DFT results

Within r²SCAN+rVV10, hexagonal BaAuAs (space group P-6m2) is found to have a hull distance of 14 meV atom⁻¹, a cohesive energy Ec of 4.10 eV/atom, a total DOS at the Fermi energy of 0.05 per eV per atom, a Sommerfeld constant without mass enhancement of 0.36 mJ/(mol K²), a ρ_calc of 8.37 g/cm³ and a formation energy per atom including spin-orbit coupling of -1.070 eV/atom. Within r2SCAN, rhombohedral Y3Rh2 (space group R-3) is found to have a hull distance of 7 meV atom⁻¹, a cohesive energy Ec of 5.41 eV/atom, a total DOS at the Fermi energy of 0.60 per eV per atom, a Sommerfeld constant without mass enhancement of 7.05 mJ/(mol K²) and a ρ_calc of 6.72 g/cm³. YGa2 (space group P6/mmm) was studied in r2SCAN, where its hull distance equals 0.0 meV atom⁻¹, its cohesive energy Ec equals 4.04 eV/atom, its total DOS at the Fermi energy equals 0.36 per eV per atom, its Sommerfeld constant without mass enhancement equals 2.52 mJ/(mol K²) and its ρ_calc equals 6.07 g/cm³. orthorhombic Ni2RhZn3 (space group Cmmm) was studied in r2SCAN, where its hull distance equals 0.0 meV atom⁻¹, its cohesive energy Ec equals 3.53 eV/atom, its total DOS at the Fermi energy equals 0.26 per eV per atom, its Sommerfeld constant without mass enhancement equals 3.66 mJ/(mol K²) and its ρ_calc equals 9.47 g/cm³. hexagonal ZrOsP (space group P-62m) was studied in r2SCAN, where its hull distance equals 26 meV atom⁻¹, its cohesive energy Ec equals 6.74 eV/atom, its total DOS at the Fermi energy equals 0.67 per eV per atom, its Sommerfeld constant without mass enhancement equals 4.74 mJ/(mol K²), its ρ_calc equals 11.27 g/cm³ and its formation energy per atom including spin-orbit coupling equals -1.001 eV/atom. Within r2SCAN, tetragonal MnNiIr2 (space group I4/mmm) is found to have a hull distance of 51 meV atom⁻¹, a cohesive energy Ec of 5.73 eV/atom, a total DOS at the Fermi energy of 0.80 per eV per atom, a Sommerfeld constant without mass enhancement of 7.60 mJ/(mol K²), a ρ_calc of 15.84 g/cm³ and a formation energy per atom including spin-orbit coupling of -0.202 eV/atom. Within r2SCAN, Sr2IrCuN (space group P4/mmm) is found to have a hull distance of 47 meV atom⁻¹, a cohesive energy Ec of 4.33 eV/atom, a total DOS at the Fermi energy of 0.38 per eV per atom, a Sommerfeld constant without mass enhancement of 4.50 mJ/(mol K²), a ρ_calc of 6.81 g/cm³ and a formation energy per atom including spin-orbit coupling of -0.444 eV/atom. Within r2SCAN, Rh4Pt5 (space group I4/mmm) is found to have a hull distance of 5 meV atom⁻¹, a cohesive energy Ec of 5.60 eV/atom, a total DOS at the Fermi energy of 1.48 per eV per atom, a Sommerfeld constant without mass enhancement of 31.41 mJ/(mol K²), a ρ_calc of 17.42 g/cm³ and a formation energy per atom including spin-orbit coupling of -0.025 eV/atom. Within r²SCAN+U, orthorhombic Np2ClF6 (space group Immm) is found to have a hull distance of 48 meV atom⁻¹, a total DOS at the Fermi energy of 0.57 per eV per atom, a Sommerfeld constant without mass enhancement of 11.97 mJ/(mol K²), a ρ_calc of 7.38 g/cm³ and a DOS at EF with SOC of 0.62 per eV per atom. Within r2SCAN, monoclinic La3AlSn (space group C2/m) is found to have a hull distance of 78 meV atom⁻¹, a cohesive energy Ec of 4.28 eV/atom, a total DOS at the Fermi energy of 0.55 per eV per atom, a Sommerfeld constant without mass enhancement of 6.55 mJ/(mol K²), a ρ_calc of 5.65 g/cm³ and a formation energy per atom including spin-orbit coupling of -0.558 eV/atom. orthorhombic Sc3Au9Zn2 (space group Immm) was studied in r2SCAN, where its hull distance equals 111 meV atom⁻¹, its cohesive energy Ec equals 3.80 eV/atom, its total DOS at the Fermi energy equals 0.46 per eV per atom, its Sommerfeld constant without mass enhancement equals 15.3 mJ/(mol K²), its ρ_calc equals 13.18 g/cm³ and its formation energy per atom including spin-orbit coupling equals -0.544 eV/atom. Within r2SCAN, cubic La3Tl (space group Pm-3m) is found to have a hull distance of 3 meV atom⁻¹, a cohesive energy Ec of 3.79 eV/atom, a total DOS at the Fermi energy of 1.13 per eV per atom, a Sommerfeld constant without mass enhancement of 10.68 mJ/(mol K²), a ρ_calc of 7.88 g/cm³ and a formation energy per atom including spin-orbit coupling of -0.342 eV/atom.